Calculated properties

- monoclinic Ca3La6BC2Sn3 (C2/m, monoclinic): r2SCAN unit cell volume (Z = 2) 837.1 Å³